DFT results

Q: What does DFT (PBEsol) give for V2NbGa2 in P4/mbm (remark: without LO-TO splitting)?
A: The maximum zone-center phonon frequency (no LO-TO splitting) is 349 1/cm.

Task: estimate the r2SCAN meta-GGA result for Mg2Ta2O7 in P-1 (remark: without LO-TO splitting).
Answer: maximum zone-center phonon frequency (no LO-TO splitting) 869 1/cm

Q: What does r2SCAN meta-GGA give for Ca2WO5 in Pnma (remark: has imaginary modes; without LO-TO splitting)?
A: The maximum zone-center phonon frequency (no LO-TO splitting) is 902 1/cm.

Q: What does r2SCAN+rVV10 give for SrMo2O5(SeO3)2 in P-1 (remark: without LO-TO splitting)?
A: The maximum zone-center phonon frequency (no LO-TO splitting) is 987 1/cm.